## Cu2(PO4)F (space group C2/c), (001) surface, ending in half a plane of Cu over OF, 2 O, Cu, O, P, P, O, Cu, 2 O, OF and 2 Cu, from the bulk band edges
r2SCAN results
surface electron affinity χ: 5.70 eV

## ZnScRhO4 (space group Imma), (001) surface, ending in half a plane of Rh2O4 over Zn, from the bulk band edges
HSE06 results
surface electron affinity χ: 4.26 eV

## ZnCd5Te6(10-10) slab (space group No. 157), 6.8 Å film
HSEsol results
surface electron affinity χ: 3.42 eV

## Mn3KCs2F12(111) slab (space group No. 15), terminated by F (out of CsF2), with F (out of CsF2) and 2 F beneath, from the bulk band edges
r2SCAN+U results
surface electron affinity χ: 4.60 eV